DFT results

With r2SCAN, we obtain for ordered BaSn0.5Ge1.5 (Fmmm) an ε2 at 3 eV excluding the intraband (Drude) term of 11 and an ε2 at 5 eV excluding the intraband (Drude) term of 6.4.
Calculations on BaCa2P2 (P-3m1) (+1.5% uniaxial strain along [11-20]) with r2SCANh yield a computed smallest valence-to-conduction band gap at the same k-point of 2.359 eV, an energy relative to the unstrained structure of 1.209 meV per atom and a σ (uniaxial, tension positive) of 0.839 GPa.
Calculations on BaZn2V2O8 (R-3) with r2SCAN yield a C11 of 178 GPa, a C12 of 82.4 GPa, a C13 of 48.2 GPa, a C33 of 70.9 GPa, a C44 of 42.8 GPa and a C14 of -8.8 GPa.
With r2SCAN, we obtain for Ga1 S4 Y5 (I4/m) a Vzz at the Ga nucleus of 2.27 ×10²¹ V/m², an asymmetry parameter of the electric field gradient at Ga of 0.00, a Ga quadrupolar coupling magnitude of 9.40 MHz, a Ga NQR frequency ν_NQR (highest line) of 4.70 MHz, a Vzz at the S nucleus of 0.83 ×10²¹ V/m² and an asymmetry parameter of the electric field gradient at S of 0.95.
Calculations on La6 Mo1 Se12 (R-3) with r2SCAN (remark: doubtful: the gap is so narrow that the bands may be inverted) yield an effective mass of electrons of 0.78 m₀.
With r2SCAN, we obtain for Ag1 O12 P3 Th2 (Cc) a Vzz at the Ag nucleus of 6.55 ×10²¹ V/m² and an asymmetry parameter of the electric field gradient at Ag of 0.83.
With WC, we obtain for Sn2Cr3Te8 (C2/m) a magnetic moment of 0.61 μ_B/atom.
Calculations on Ca3 F10 Tl4 (I4/mmm) with r2SCAN yield an average volume per atom of 18.2 A^3/atom.